Computed values

## Ti5In2Sb in I4/mmm, (100) surface, 6.2 Å film
HSE12s results
electronic density of states near the Fermi level (within about 0.2 eV): 0.872 states/eV per atom

## ScHfRu in Amm2, No. 38
r2SCAN meta-GGA results
interband part of Im ε(ω) at a photon energy of 3 eV: 15
interband part of Im ε(ω) at a photon energy of 5 eV: 11

## Nb<sub>5</sub>VBi(001) in P4/nmm, No. 129
r2SCAN meta-GGA results
surface energy per unit area: 0.13 J/m2

## BiMnSe<sub>2</sub>Br in Pnma, No. 62
r²SCAN+rVV10 results
max. atomic-sphere spin moment m<sub>s</sub>: 4.38 Bohr magnetons
total energy of the lowest non-AM ordering minus that of the lowest AM ordering: -4.2 meV per magnetic atom

## Ca2GaSbO6 in P21/c
r²SCAN+SOC results
energy separation of the spin-split valence bands: 0.00 meV
valence-band spin-splitting coefficient α: 0.00 eV Å
conduction-band spin splitting: 0.00 meV
conduction-band spin-splitting coefficient α: 0.00 eV Å

## Ga<sub>4</sub>TeS<sub>3</sub> in P3m1, No. 156, (0001)-plane biaxial strain: -0.75%
r²SCAN+D3(BJ) results
a: 3.683 Å
volumetric mass density: 4.458 g/cm³
mean nearest-neighbour (NN) spacing: 2.391 Å
shortest bond length from Ga to its first coordination sphere: 2.355 Å
distance from gallium to the furthest atom in its first coordination sphere: 2.563 Å
strain perpendicular to the (0001) plane: 0.406 %

## CaAg2SiSe4 in I222
r²SCAN+D3(BJ) results
electron effective mass: 0.22 m_0

## YZrAs in I4/mmm, No. 139
HSE06 hybrid DFT results
calculated band gap E<sub>g</sub>: 0.00 eV

## PtTeSe in P3m1, No. 156
DFT-LDA results
remark: doubtful: it relaxed to a cell whose proportions differ from the given one's by over 8%
electronic density of states near the Fermi level (within about 0.2 eV): 0.349 states/eV per atom
average v<sub>F</sub>: 5.326 10⁵ m/s

## LiLa3Ti2O9 in P21/c
HSE06 hybrid DFT results
average volume per atom: 12.2 Å³/atom

## Sc<sub>2</sub>Rh<sub>5</sub>CuSi<sub>2</sub> in P4/mbm, No. 127
r2SCAN meta-GGA results
ε<sub>1</sub> at 633 nm: -3.6
ε″(633 nm): 24

## TaNbCo2Sn2 in Pm
r2SCAN meta-GGA results
electron effective mass: 1.40 m_0

## ZnGa2GeN4 in I-42m
r²SCAN+rVV10 results
modulus of rigidity (G): 107 GPa
Young's modulus: 273 GPa

## WMo2Al in Ama2
r2SCAN meta-GGA results
K<sub>0</sub>: 246 GPa

## YVB4 in Pbam
r2SCAN meta-GGA results
Y 4d orbital occupancy per atom: 2.1
band center ε_4d − E<sub>F</sub> of occupied Y states: -3.55 eV
V 3d orbital occupancy per atom: 3.8
band center ε_3d − E<sub>F</sub> of occupied V states: -2.21 eV
B 2p orbital occupancy per atom: 2.5
band center ε_2p − E<sub>F</sub> of occupied B states: -4.07 eV

## Cs4Ni3F10 in Cmce
r²SCAN+U results
rms vibrational amplitude of cesium along a single axis at T = 298 K: 0.130 Å
rms vibrational amplitude of nickel along a single axis at T = 298 K: 0.097 Å
rms vibrational amplitude of fluorine along a single axis at T = 298 K: 0.128 Å

## Cu<sub>3</sub>Au<sub>3</sub>Ta<sub>2</sub>Te<sub>8</sub> in R3m, No. 160, temperature: 600, bands: hse06, doping: 19
Boltzmann transport with scattering in proportion to the density of states (r²SCAN's bands fitted to HSE06's, with spin-orbit coupling) results
thermoelectric power for 10¹⁹ electrons/cm³ at 600 K in the DOS scattering model: -461 μV K⁻¹
Seebeck coefficient α at n<sub>h</sub> = 10¹⁹ cm⁻³ and T = 600 K with relaxation time τ ∝ 1/DOS: 273 μV K⁻¹

## NbSi in Pnma, No. 62
r2SCAN meta-GGA results
Bader volume averaged over Nb sites: 14.6 Å³
Bader volume averaged over Si sites: 16.1 Å³

## HoMnTeO<sub>6</sub> in C2/c, No. 15
r²SCAN+U results
energy separation to the next valence band of the same spin: 0.00 eV

## Ba<sub>3</sub>Ge<sub>4</sub> in Cmmm, No. 65
HSE06 hybrid DFT results
calculated band gap E<sub>g</sub>: 0.29 eV

## ScMgSb in P4/nmm, No. 129
r2SCAN meta-GGA results
ρλ along the worst axis: 43.5 ×10⁻¹⁶ Ω m²
transport spin polarization P<sub>t</sub>: 4 %

## CuAuSn in I4/mmm, No. 139, (001)-plane biaxial strain: +3%
HSE12s results
average volume per atom: 18.9 Å³/atom

## 2D heterostructure In2Se3-oct/MoSe<sub>2</sub>
r²SCAN+rVV10 with HSE06 band edges results
barrier height for electrons going from MoSe<sub>2</sub> to In<sub>2</sub>Se<sub>3</sub>-oct: -1.41 eV

## Zr<sub>4</sub>NiIr in I422, No. 97
r2SCAN meta-GGA results
magnitude of e²qQ/h at the Ni site: 4.62 MHz
frequency of the uppermost Ni NQR line: 2.31 MHz